Computed values

When yttrium rhodium boride (Y$_2$Rh$_9$B$_6$) (P6/mmm, No. 191) is calculated with r2SCAN, the volume is 13.5 Å^3/atom.

We ran r2SCAN on intermetallic Zr$_6$CoSn$_2$ (P$\bar{6}$2m, No. 189) and found that its volume is 21.4 Å^3/atom.

We ran PBEsol on AlBAs$_2$ (P$\bar{4}$m2, No. 115) and found that its volume is 18.0 Å^3/atom.

We ran SOGGA11 on lithium barium thallium antimonide (LiBaTlSb$_2$) (I$\bar{4}$m2, No. 119) and found that its volume is 31.2 Å^3/atom.